L12 Fe3Ga (Pm-3m, #221) by WC -> volume of the conventional unit cell (4 atoms) 47.44 Å³
BaCaIn2Bi4 (Imma, #74) by DFT (r2SCAN) -> volume of the unit cell 1068 Å³, number of atoms in the cell 32, volume per atom 33.37 Å³
LaTlSeTe (P-6m2, #187) by vdW-DF-C09 -> unit cell volume 270.9 Å³, number of atoms in the cell 8
HfSnPtSe6 (P3m1) by PBE+D3(BJ) -> volume of the unit cell 210.1 Å³, number of formula units Z 1
K2LiHgF6 (Fm-3m, #225) by DFT (r2SCAN) -> unit-cell volume 575.6 Å³, number of formula units Z 4, volume per atom 14.39 Å³
Cu2GaBiSe4 (I-4, #82) by DFT-PBEsol -> cell volume V 388.1 Å³, number of formula units Z 2, volume per atom 24.26 Å³
MgCr2O4 (Fd-3m, #227) by LAK -> cell volume V 591.9 Å³, number of atoms in the cell 56
Zr2Ga3 (Fdd2, #43) by r2SCAN+rVV10 -> unit cell volume (40 atoms) 711.2 Å³
Ta3NbNi12 (Immm, #71) by MACE-MPA-0 (machine-learned potential) -> unit cell volume 399.9 Å³, number of atoms in the cell 32, volume per atom 12.50 Å³
zinc-blende BeTe by DFT-PBEsol -> cell volume V (Z = 4) 176.0 Å³
Sn5SiGe6 (P31m) by PET-OMAD-S (machine-learned potential) -> unit cell volume (12 atoms) 325.4 Å³
YNp3H8 (Pm-3m) by hybrid DFT (HSE06) (remark: doubtful: the cells may be in different spin or electronic states, so their differences needn't come from the stated change) -> cell volume (12 atoms) 151.5 Å³
TiTaIr2 (P4/mmm, #123) by DFT-PBEsol -> unit cell volume (Z = 1) 60.32 Å³
RbNaCeF6 (P-31c, #163) by DFT (r2SCAN) -> conventional cell volume 365.9 Å³, number of atoms in the cell 18
Nb3HfO8 (Pmmm) by DFT-PBEsol -> cell volume V (Z = 1) 142.4 Å³
NbRu2Co (P4/mmm, #123) by DFT-PBE -> cell volume V 56.11 Å³, number of formula units Z 1
In6P5As (C222, #21) by GFN1-xTB (tight binding) -> unit cell volume (Z = 2) 643.8 Å³
BaCu2Sb2 (P4/nmm, #129) by AM05 -> cell volume V (10 atoms) 227.6 Å³
cubic La2O3 by revPBE -> cell volume V (80 atoms) 1511 Å³, volume per atom 18.89 Å³
ScNi4In (Cmmm, #65) by DFT (r2SCAN) -> cell volume 171.2 Å³, number of formula units Z 2
LaMgBeH7 (Cm, #8) by r2SCANh -> unit cell volume 201.4 Å³, number of formula units Z 2, volume per atom 10.07 Å³
PtHg3Se3Te (P4/mmm, #123) by DFT (r2SCAN) -> unit cell volume (8 atoms) 185.4 Å³
Zn2SnSiO6 (R3, #146) by hybrid DFT (HSE06) -> unit-cell volume (hexagonal axes) 293.2 Å³, number of atoms in the cell 30
Ta5Mo (P-3m1, #164) by DFT (LDA) -> cell volume V (6 atoms) 101.2 Å³